DFT results

crystal, space group, system, method, remark, result
CuGaSnSe4, "I-4, no. 82", -, r²SCAN+rVV10, -, ω_max 259 cm^-1; highest LO phonon frequency at Γ 259 cm^-1; phonon band centre 148 cm^-1; ΘD from the first moment of the phonon DOS 284 K; width of the largest phonon bandgap 22 cm^-1; zero-point energy 27.5 meV atom⁻¹
C10H24Br2GeP2, "C2/c, no. 15", -, r²SCAN+rVV10, -, convex hull distance ΔE_hull 43 meV atom⁻¹; cohesive energy (E_coh) 4.00 eV per atom; volumetric mass density 1.89 g/cm³
chalcopyrite CuGaSe2, -, "native Cu interstitial (Cu_i), growth conditions giving the lowest defect formation energy", r²SCAN with HSE06 band edges, -, formation energy for EF in the middle of the band gap 1.41 eV
InAlNbTe5, "P-1, no. 2", -, r²SCAN+rVV10, -, formation energy from the elements -0.33 eV per atom
tetragonal NiZn, -, -, "PBEsol+DMFT at 600 K with a fixed double counting, paramagnetic", -, paramagnetic DMFT band gap 0.0 eV; m*/m_DFT from DMFT 1.26; electronic specific heat coefficient γ per formula unit from dynamical mean-field theory 1.6 mJ/(mol K²); max. local √⟨m_z²⟩ (DMFT) 0.91 μ_B; maximum persistent local magnetic moment along one axis in the paramagnetic state (DMFT) 0.03 μ_B
NbFe2, "I4/mmm, no. 139", -, PET-OMat-S (machine-learned potential), without LO-TO splitting, maximum zone-center phonon frequency (no LO-TO splitting) 251 cm^-1
C6H6O5S, "P2_1/c, no. 14", -, r²SCAN+rVV10, -, 2p orbital population per C atom (occupied states) 2.5; band center ε_2p − E_VBM of occupied C states -5.07 eV; 1s orbital population per H atom (occupied states) 0.6; band center ε_1s − E_VBM of occupied H states -6.50 eV; 2p orbital population per O atom (occupied states) 4.7; band center ε_2p − E_VBM of occupied O states -3.75 eV
In7GaO12, C2/c, -, DFT-HSE06, -, theoretical lowest direct bandgap 2.69 eV; theoretical band gap with SOC 2.66 eV
AgCuInF6 (110), "C2/c, no. 15", "top layer CuF2 (out of CuInF3), then F, InF (out of CuInF3) and Ag2F4", DFT-r2SCAN, -, change in distance of the outermost Cu atoms from the slab midplane on relaxation -0.38 Å
Hf3RhPd2Ga3, "P-6, no. 174", -, DFT-r2SCAN, -, B0 163 GPa
Mg2Pd2Sn, Immm, -, DFT-r2SCAN, -, nearest-neighbour Pd–Sn distance 2.64 Å; nearest-neighbour Mg–Pd distance 2.77 Å
Y2WO6, "P2_12_12_1, no. 19", -, DFT-r2SCAN, -, average Y Bader charge 2.29 e; average W Bader charge 3.14 e; average O Bader charge -1.29 e